First-principles data

Task: estimate the r2SCAN+rVV10 result for CsAs<sub>4</sub>O<sub>6</sub>Br [P6/mmm, #191].
Answer: hole effective mass m<sub>h</sub>* in the (001) plane 0.81 m_e

Task: estimate the DFT-r2SCAN result for LiAgTcCl<sub>6</sub> [P-31c, #163].
Answer: hole effective mass m<sub>h</sub>* in the (001) plane 3.7 m_e and m*<sub>h</sub>,∥c 1.6 m_e

Q: What does r2SCAN+U give for BiCoO<sub>3</sub> [Pnma, #62]?
A: The hole effective mass along the b axis is 0.81 m_e, the m*<sub>h</sub>,∥c is 2.2 m_e and the a-axis hole mass m<sub>h</sub>,a is 2.9 m_e.

Q: What does r2SCAN+rVV10 give for Cs3Na3MgBr8 [R-3m]?
A: The hole effective mass m<sub>h</sub>* in the (001) plane is 5.2 m_e and the m*<sub>h</sub>,∥c is 7.2 m_e.

Task: estimate the r2SCAN+rVV10 result for Tl<sub>2</sub>BaCeCl<sub>8</sub> [Pmmm, #47].
Answer: hole effective mass along the b axis 0.74 m_e, a-axis hole mass m<sub>h</sub>,a 1.3 m_e and m*<sub>h</sub>,∥c 1.7 m_e

Q: What does r2SCAN+rVV10 give for AcBiAs<sub>2</sub> [Pm, #6]?
A: The hole effective mass along the b axis is 0.14 m_e, the m<sub>h</sub>* (⊥ bc plane) is 0.26 m_e and the m*<sub>h</sub>,∥c is 1.4 m_e.

Task: estimate the DFT-r2SCAN result for BaMg<sub>2</sub>V<sub>2</sub>O<sub>8</sub> [I4<sub>1</sub>/acd, #142].
Answer: hole effective mass m<sub>h</sub>* in the (001) plane 12 m_e and m*<sub>h</sub>,∥c 6.8 m_e

Task: estimate the r2SCAN+rVV10 result for C<sub>12</sub>H<sub>12</sub>NO<sub>2</sub>P [P2<sub>1</sub>, #4].
Answer: hole effective mass along the b axis 2.2 m_e

Q: What does r2SCAN+U give for Zn<sub>2</sub>V<sub>3</sub>O<sub>8</sub> [R-3m, #166]?
A: The hole effective mass m<sub>h</sub>* in the (001) plane is 2.7 m_e.

Q: What does DFT-r2SCAN give for K<sub>2</sub>SiTe<sub>3</sub>O<sub>12</sub> [R-3m, #166]?
A: The hole effective mass m<sub>h</sub>* in the (001) plane is 6.9 m_e and the m*<sub>h</sub>,∥c is 2.8 m_e.

Q: What does r2SCAN+rVV10 give for Tl<sub>2</sub>HgCl<sub>2</sub> [Cmcm, #63]?
A: The m*<sub>h</sub>,∥c is 0.28 m_e, the hole effective mass along the b axis is 0.32 m_e and the a-axis hole mass m<sub>h</sub>,a is 1.1 m_e.

Q: What does r2SCAN+rVV10 give for C10H18N2NiO8 [P21/c]?
A: The m*<sub>h</sub>,∥c is 0.91 m_e and the hole effective mass along the b axis is 2.3 m_e.